First-principles data

| compound | space group | system | theory | result |
|---|---|---|---|---|
| calcium hafnium sulfide (CaHfS3) | Pnma | neutral Ca vacancy defect, in the calcium-rich limit | r²SCAN | E_f 7.34 eV |
| NdB6(111) on a NiSi(001) substrate | - | - | r2SCAN+rVV10 | interface separation energy 2.14 J m-2; closest atomic contact across the interface 1.95 Å; contact potential difference Φ(NdB6) − Φ(NiSi) -0.57 eV |
| ordered Si0.5Sn0.5 | Fmmm | +1.6% equibiaxial strain in (010) | r²SCAN | strain energy 5.087 meV per atom; half-trace of the in-plane stress tensor (compression negative) 1.728 GPa |
| KHg | P-1 | - | r²SCAN | daylight transmission at 10 nm thickness 80 %; hyperbolic bandwidth 0.00 eV; mean imaginary dielectric constant ε₂ due to interband transitions at wavelengths of 800 to 2500 nm 21 |
| TaFe | R-3m | - | r²SCAN | magnetic moment per atom 0.00 μB/atom |
| Ti3NiPd3As4 | Pm | - | r²SCAN | bulk modulus K 140 GPa |
| GeNH6F | R3m | - | r2SCAN+D3(BJ) | V/N 10.1 A^3/atom |
| FrRbSb3 | Fmmm | - | r2SCAN+rVV10 | principal component of the electric field gradient at the francium site 13.7 ×10²¹ V/m²; quadrupole asymmetry parameter for francium 0.13; principal component of the electric field gradient at the rubidium site 1.77 ×10²¹ V/m²; quadrupole asymmetry parameter for rubidium 0.78; Rb quadrupolar coupling magnitude 5.71 MHz; highest nuclear quadrupole resonance frequency of rubidium 3.13 MHz |
| vanadium antimonate (VSbO4) | I41md | - | r2SCAN+U | formation energy from the elements -2.09 eV/atom |
| Li5Ni2CoMn2O10 | P1 | - | r2SCAN+U | modulus of elasticity in shear 84 GPa; Young modulus 210 GPa |
| BaYAgTe3 | Cmcm | - | r2SCAN+rVV10 | 4d-projected electron count per Ag site in the occupied bands 9.9; occupied Ag 4d band centre relative to the VBM -4.39 eV; 5p-projected electron count per Ba site in the occupied bands 6.0; occupied Ba 5p band centre relative to the VBM -13.57 eV; 4d-projected electron count per Y site in the occupied bands 1.9; 5s-projected electron count per Te site in the occupied bands 1.8 |
| TiNbIr6 | P4/mmm | - | r2SCAN+SOC | electronic density of states near the Fermi level (within about 0.2 eV) 0.494 states/eV per atom |